Simulation summary

When a neutral Sn-site vacancy (next to 3 Sc, 6 Sn and 3 Zr) in Sc3ZrSn2N2 (P3m1, trigonal) (32-atom cell, from the pure elements) is calculated with LDA (remark: doubtful: it includes the strain energy of another functional's geometry), the formation enthalpy is 2.55 eV.
We ran HSE06 on a neutral Al-site vacancy (4-fold site) in Sr2Au4Al3Ge (P-4m2, tetragonal) (40-atom cell, from the pure elements) (remark: doubtful: it includes the strain energy of another functional's geometry) and found that its formation enthalpy is 0.53 eV.
We ran r²SCAN+SOC on a neutral Rh-on-Al antisite in Ca2RhAl3 (R-3m) (24-atom cell, from the pure elements) and found that its formation enthalpy is -0.56 eV.
We ran r²SCAN on a neutral P-site vacancy in Sm2ErYP4 (P2/m, monoclinic) (site 2n at 0.26 0.5 0.25, P-rich) and found that its formation enthalpy is 3.38 eV.